Ba4Sr2Au (space group C2/m) | DFT (r2SCAN) | √⟨v_F²⟩: 2.76 ×10⁵ m/s | maximum Drude plasma frequency: 1.95 eV